Computed values

| Compound | Space group | System | measured | Method | Remark | Result |
|---|---|---|---|---|---|---|
| HfAg₃ | P4/nmm | - | - | DFT (r2SCAN) | - | volume 18.6 Å³/atom |
| TlNiCl₃ | P6₃/mmc | - | - | r2SCAN+U | - | mean spins with what they induce (Ni) 2 μB |
| YAu₃Zn₂ | P6₃/mmc | - | - | DFT (r2SCAN) | - | states at the Fermi level 0.32 per eV per atom |
| Cs₂US₄ | I4/mmm | - | - | DFT-PBEsol | - | bulk modulus 29 GPa |
| PdSb₂O₆ | P3̄1m | - | - | DFT (r2SCAN) | - | bulk modulus 140 GPa |
| Er2ZnS4 | Pnma | (121) surface | - | r2SCAN+rVV10 | - | surface energy 0.87 J/m2 |
| Y₂HfP₃ | P3̄m1 | - | - | DFT (r2SCAN) | - | bulk modulus 109 GPa |
| Fm-3m Al(111) on P21/c HfO2(10-1), fit 2 | - | - | Al on HfO2: Schottky barrier for electrons 2.5 eV (ALD film on (100) Si, internal photoemission) | r2SCAN+rVV10 with HSE06 band edges | this method failed a lab check: a barrier's change between two metals on one substrate | electron barrier 1.48 eV; hole barrier 4.18 eV |